Calculated properties

Crystal	Space group	Method	Result
Cu8 Ga1 Ge2	Immm	DFT-r2SCAN	unscreened free-electron (Drude) plasma energy 6.12 eV; smallest principal value of unscreened ħω_p 5.58 eV; energy of the lowest plasmon mode 15.35 eV; plasmonic quality factor −ε<sub>1</sub>/ε<sub>2</sub> at 633 nm 1.2; solar absorptance of an opaque sample 29 %; visible light transmittance of a 10 nm film 40 %
C2 Ga1 P1 V4	P-6m2	DFT-r2SCAN	unscreened free-electron (Drude) plasma energy 3.18 eV; smallest principal value of unscreened ħω_p 1.96 eV; energy of the lowest plasmon mode 22.26 eV; solar absorptance of an opaque sample 46 %; visible light transmittance of a 10 nm film 21 %; hyperbolic window width 0.00 eV
Ag1 Ga2 Mg1 Zn1	Cmcm	DFT-r2SCAN	unscreened free-electron (Drude) plasma energy 6.73 eV; smallest principal value of unscreened ħω_p 5.61 eV; energy of the lowest plasmon mode 12.59 eV; plasmonic quality factor −ε<sub>1</sub>/ε<sub>2</sub> at 633 nm 1.1; solar absorptance of an opaque sample 19 %; visible light transmittance of a 10 nm film 16 %
Ru1 Ti1 V2	Immm	DFT-r2SCAN	unscreened free-electron (Drude) plasma energy 5.28 eV; smallest principal value of unscreened ħω_p 4.35 eV; energy of the lowest plasmon mode 10.49 eV; solar absorptance of an opaque sample 39 %; visible light transmittance of a 10 nm film 12 %; hyperbolic window width 0.00 eV
Ge3 Ni4 Si1	P2<sub>1</sub>/m	DFT-r2SCAN	unscreened free-electron (Drude) plasma energy 5.12 eV; smallest principal value of unscreened ħω_p 4.53 eV; energy of the lowest plasmon mode 19.40 eV; solar absorptance of an opaque sample 44 %; visible light transmittance of a 10 nm film 21 %; hyperbolic window width 0.00 eV
Y2Pd6P	Fm-3m	DFT-r2SCAN	unscreened free-electron (Drude) plasma energy 3.63 eV; energy of the lowest plasmon mode 10.69 eV; solar absorptance of an opaque sample 45 %; visible light transmittance of a 10 nm film 32 %; average interband ε₂ between 800 and 2500 nm 38
Pt2CuZn3	P-3m1	DFT-r2SCAN	unscreened free-electron (Drude) plasma energy 6.55 eV; smallest principal value of unscreened ħω_p 5.96 eV; energy of the lowest plasmon mode 13.44 eV; plasmonic quality factor −ε<sub>1</sub>/ε<sub>2</sub> at 633 nm 1.8; solar absorptance of an opaque sample 24 %; visible light transmittance of a 10 nm film 46 %
Ag1 Cu1 Ti1 Zn1	F-43m	DFT-r2SCAN	unscreened free-electron (Drude) plasma energy 4.07 eV; energy of the lowest plasmon mode 12.86 eV; plasmonic quality factor −ε<sub>1</sub>/ε<sub>2</sub> at 633 nm 0.04; solar absorptance of an opaque sample 48 %; visible light transmittance of a 10 nm film 37 %; average interband ε₂ between 800 and 2500 nm 29
B2 Co1 Ir2 Sc1	Cmmm	DFT-r2SCAN	unscreened free-electron (Drude) plasma energy 3.69 eV; smallest principal value of unscreened ħω_p 2.76 eV; energy of the lowest plasmon mode 23.77 eV; solar absorptance of an opaque sample 46 %; visible light transmittance of a 10 nm film 21 %; hyperbolic window width 0.00 eV
Ca2NiPtSn4	Amm2	DFT-r2SCAN	unscreened free-electron (Drude) plasma energy 4.52 eV; smallest principal value of unscreened ħω_p 4.31 eV; energy of the lowest plasmon mode 13.37 eV; solar absorptance of an opaque sample 44 %; visible light transmittance of a 10 nm film 25 %; hyperbolic window width 0.00 eV
Mn2 Ni1 S4	Fd-3m	DFT-r2SCAN	unscreened free-electron (Drude) plasma energy 2.55 eV; energy of the lowest plasmon mode 20.90 eV; solar absorptance of an opaque sample 55 %; visible light transmittance of a 10 nm film 47 %; average interband ε₂ between 800 and 2500 nm 22
Nd1 Rh3 Si2	Imma	DFT-r2SCAN	unscreened free-electron (Drude) plasma energy 2.82 eV; smallest principal value of unscreened ħω_p 2.17 eV; energy of the lowest plasmon mode 17.85 eV; solar absorptance of an opaque sample 46 %; visible light transmittance of a 10 nm film 23 %; hyperbolic window width 0.00 eV
Ga5 La1 Rh1	P4/mmm	DFT-r2SCAN	unscreened free-electron (Drude) plasma energy 5.02 eV; smallest principal value of unscreened ħω_p 4.19 eV; energy of the lowest plasmon mode 13.71 eV; plasmonic quality factor −ε<sub>1</sub>/ε<sub>2</sub> at 633 nm 0.11; solar absorptance of an opaque sample 38 %; visible light transmittance of a 10 nm film 19 %
Sn3 Sr4 Tl1	Pmm2	DFT-r2SCAN	unscreened free-electron (Drude) plasma energy 2.17 eV; smallest principal value of unscreened ħω_p 0.67 eV; energy of the lowest plasmon mode 10.67 eV; solar absorptance of an opaque sample 57 %; visible light transmittance of a 10 nm film 24 %; hyperbolic window width 0.45 eV
Cu4 In1 Sc5	P4/mmm	DFT-r2SCAN	unscreened free-electron (Drude) plasma energy 4.64 eV; smallest principal value of unscreened ħω_p 4.10 eV; energy of the lowest plasmon mode 12.93 eV; plasmonic quality factor −ε<sub>1</sub>/ε<sub>2</sub> at 633 nm 0.04; solar absorptance of an opaque sample 45 %; visible light transmittance of a 10 nm film 41 %
Au4 Cu5 Ni1	P4/mmm	DFT-r2SCAN	unscreened free-electron (Drude) plasma energy 6.86 eV; smallest principal value of unscreened ħω_p 6.67 eV; plasmonic quality factor −ε<sub>1</sub>/ε<sub>2</sub> at 633 nm 0.98; solar absorptance of an opaque sample 26 %; visible light transmittance of a 10 nm film 35 %; hyperbolic window width 0.00 eV
Ge5 Ho2 Ru3	Ibam	DFT-r2SCAN	unscreened free-electron (Drude) plasma energy 1.57 eV; smallest principal value of unscreened ħω_p 0.85 eV; energy of the lowest plasmon mode 18.59 eV; solar absorptance of an opaque sample 52 %; visible light transmittance of a 10 nm film 26 %; hyperbolic window width 0.00 eV
Au1 Sb4 Te7	P-3m1	r²SCAN+rVV10	unscreened free-electron (Drude) plasma energy 1.91 eV; smallest principal value of unscreened ħω_p 1.09 eV; energy of the lowest plasmon mode 16.47 eV; plasmonic quality factor −ε<sub>1</sub>/ε<sub>2</sub> at 633 nm 0.04; solar absorptance of an opaque sample 34 %; visible light transmittance of a 10 nm film 9 %
FeCuSb2	P-3m1	DFT-r2SCAN	unscreened free-electron (Drude) plasma energy 4.33 eV; energy of the lowest plasmon mode 16.14 eV; plasmonic quality factor −ε<sub>1</sub>/ε<sub>2</sub> at 633 nm 0.35; solar absorptance of an opaque sample 34 %; visible light transmittance of a 10 nm film 19 %; average interband ε₂ between 800 and 2500 nm 52
Ag3 Ir1 Y4	R-3m	DFT-r2SCAN	unscreened free-electron (Drude) plasma energy 4.51 eV; smallest principal value of unscreened ħω_p 4.33 eV; energy of the lowest plasmon mode 11.82 eV; plasmonic quality factor −ε<sub>1</sub>/ε<sub>2</sub> at 633 nm 0.39; solar absorptance of an opaque sample 42 %; visible light transmittance of a 10 nm film 48 %
Rh1 Ru3	Pmm2	DFT-r2SCAN	unscreened free-electron (Drude) plasma energy 7.62 eV; smallest principal value of unscreened ħω_p 7.48 eV; energy of the lowest plasmon mode 10.33 eV; plasmonic quality factor −ε<sub>1</sub>/ε<sub>2</sub> at 633 nm 0.06; solar absorptance of an opaque sample 26 %; visible light transmittance of a 10 nm film 6 %
Al2 Ni1 Ru1	P4/mmm	DFT-r2SCAN	unscreened free-electron (Drude) plasma energy 5.02 eV; smallest principal value of unscreened ħω_p 4.56 eV; energy of the lowest plasmon mode 20.78 eV; plasmonic quality factor −ε<sub>1</sub>/ε<sub>2</sub> at 633 nm 0.26; solar absorptance of an opaque sample 44 %; visible light transmittance of a 10 nm film 39 %
CuPt4Se8	F-43m	DFT-r2SCAN	unscreened free-electron (Drude) plasma energy 2.68 eV; energy of the lowest plasmon mode 0.70 eV; transparency bandwidth above the plasmon resonance 0.08 eV; solar absorptance of an opaque sample 58 %; visible light transmittance of a 10 nm film 26 %; average interband ε₂ between 800 and 2500 nm 5.5
Au2 Cu5 Zn1	I4/mmm	DFT-r2SCAN	unscreened free-electron (Drude) plasma energy 8.31 eV; smallest principal value of unscreened ħω_p 8.14 eV; plasmonic quality factor −ε<sub>1</sub>/ε<sub>2</sub> at 633 nm 2.5; solar absorptance of an opaque sample 18 %; visible light transmittance of a 10 nm film 44 %; hyperbolic window width 0.00 eV